r²SCAN predicts that MgHf (space group P4/nmm, #129) has a conventional cell volume of 89.88 Å³, a number of formula units Z of 2 and a volume per atom of 22.47 Å³. optB88-vdW gives LaAg3In2 (space group Cmmm, #65) a unit cell volume of 279.2 Å³ and a number of atoms in the cell of 12. r2SCAN+rVV10 gives CsBi(CO3)2 (space group P21, #4) a cell volume V of 305.4 Å³ and a number of atoms in the cell of 20. PET-OMat-S (machine-learned potential) gives Rh2CoPb (space group I4/mmm, #139) a cell volume of 125.1 Å³ and a number of atoms in the cell of 8. r²SCAN gives Pd6CuAu (space group P4/mmm) a unit cell volume (Z = 1) of 118.8 Å³ and a volume per atom of 14.85 Å³. PET-MAD-S 1.6+D3(BJ) (machine-learned potential) predicts that La2STeH2 (space group P-3m1, #164) has a unit cell volume of 121.3 Å³ and a number of formula units Z of 1. PET-MAD-S 1.6 (machine-learned potential) predicts that BaCu2Sn2 (space group C2/m, #12) has a volume of the conventional unit cell of 246.1 Å³ and a number of atoms in the cell of 10. r2SCAN+rVV10 predicts that Rb2Sr2Zn2Te7 (space group C2/m) has a unit cell volume of 920.1 Å³, a number of atoms in the cell of 26 and a volume per atom of 35.39 Å³.